triclinic Ti(SCN)2Cl2 [P-1, #2]
functional: r2SCAN+D4
unit cell volume (9 atoms): 182.6 Å³

tetragonal rutile vanadium dioxide
functional: PBEsol+U
unit-cell volume: 59.37 Å³
number of formula units Z: 2

hexagonal CaNiAl9 [P6_3/mmc, #194]
functional: r2SCAN
unit cell volume: 385.4 Å³
number of atoms in the cell: 22
volume per atom: 17.52 Å³

rhombohedral PbSnSSe [R3m, #160]
functional: PBE0-1/3
cell volume V (hexagonal axes, Z = 6): 644.7 Å³

monoclinic strontium oxide [P2_1/c, #14]
functional: r2SCAN
volume of the conventional unit cell (Z = 38): 1375 Å³

Nb6FeRu [Pm-3]
functional: PBEsol
conventional cell volume: 129.4 Å³
number of formula units Z: 1

LiGd3GeS7 [P63]
functional: PBE+U
unit cell volume (Z = 2): 504.0 Å³
volume per atom: 21.00 Å³

Pt2Ni3 [I4/mmm]
functional: CHGNet 0.3.0 (machine-learned potential)
unit cell volume: 128.6 Å³
number of formula units Z: 2

hexagonal strontium digallide [P6/mmm, #191]
functional: PET-OMAD-S (machine-learned potential)
cell volume V: 75.06 Å³
number of atoms in the cell: 3

trigonal GaNbCGe [P3m1, #156]
functional: MACE-MPA-0 (machine-learned potential)
conventional cell volume: 136.0 Å³
number of formula units Z: 2

monoclinic PtSSe [C2/m, #12]
functional: LDA
unit cell volume: 218.8 Å³
number of atoms in the cell: 12

trigonal EuZn2As2 [P-3m1, #164]
functional: MACE-MPA-0 (machine-learned potential)
cell volume (5 atoms): 110.4 Å³

tetragonal Ba2FeUO6 [I4/mmm, #139]
functional: r2SCAN+U
conventional cell volume: 300.2 Å³
number of atoms in the cell: 20

cubic LaYFe4 [F-43m, #216]
functional: PBE
volume of the conventional unit cell: 403.4 Å³
number of formula units Z: 4
volume per atom: 16.81 Å³

rhombohedral AlScO3 [R32, #155]
functional: SevenNet-l3i5 (machine-learned potential)
volume of the unit cell (hexagonal axes): 310.2 Å³
number of formula units Z: 6
volume per atom: 10.34 Å³

hexagonal Ta2WN3 [P-6, #174]
functional: r2SCAN
cell volume: 67.51 Å³
number of atoms in the cell: 6

MnCoF6 [R-3]
functional: MACE-MPA-0 (machine-learned potential)
remark: not the ground state
volume of the conventional unit cell (hexagonal axes, 24 atoms): 312.5 Å³

2H-silicon carbide [P6_3mc, #186]
functional: LDA
unit cell volume: 40.33 Å³
number of atoms in the cell: 4

orthorhombic calcium trisulfide [Aea2, #41]
functional: PET-OMAD-S (machine-learned potential)
unit cell volume (16 atoms): 340.0 Å³
volume per atom: 21.25 Å³

tetragonal Al2GaAs3 [I-4m2, #119]
functional: LDA
cell volume: 268.4 Å³
number of formula units Z: 2
volume per atom: 22.37 Å³

orthorhombic TiNiSi
functional: PBE
unit cell volume (12 atoms): 158.7 Å³

trigonal ordered Cd0.5Hg0.5Se [P3m1, #156]
functional: PBE
cell volume: 120.9 Å³
number of atoms in the cell: 4

Ruddlesden–Popper Sr3Ti2O7 [I4/mmm]
functional: PBE0
unit cell volume (Z = 2): 307.2 Å³

tetragonal YV2Ru3 [P4/mmm, #123]
functional: PBEsol
cell volume V: 90.69 Å³
number of formula units Z: 1